Simulation summary

HSE06 predicts that ZnVTeO6 in C2/c has a size of the largest magnetic moment inside any vanadium atomic sphere of 0.79 μ_B.
HSE06 predicts that RbSnVBr6 in P312 has a size of the largest magnetic moment inside any vanadium atomic sphere of 2.44 μ_B and a size of the largest magnetic moment inside any tin atomic sphere of 0.19 μ_B.
HSE06 gives Cu2ZrF8 in I222 a size of the largest magnetic moment inside any copper atomic sphere of 0.82 μ_B.
HSE06 gives Li2ScTiS4 in P2/m a size of the largest magnetic moment inside any titanium atomic sphere of 0.81 μ_B.
HSE06 predicts that Sr3YTi2O9 in P-3m1 has a size of the largest magnetic moment inside any oxygen atomic sphere of 0.21 μ_B.
HSE06 predicts that FeCrV4O12 in C2 has a size of the largest magnetic moment inside any iron atomic sphere of 4.03 μ_B, a size of the largest magnetic moment inside any chromium atomic sphere of 2.40 μ_B, a size of the largest magnetic moment inside any vanadium atomic sphere of 0.72 μ_B and a size of the largest magnetic moment inside any oxygen atomic sphere of 0.13 μ_B.
HSE06 predicts that Sr2CaCu2O4Cl2 in I4/mmm has a size of the largest magnetic moment inside any copper atomic sphere of 0.66 μ_B.
HSE06 predicts that Sr3Rh2O7 in Ccce has a size of the largest magnetic moment inside any rhodium atomic sphere of 0.56 μ_B and a size of the largest magnetic moment inside any oxygen atomic sphere of 0.13 μ_B.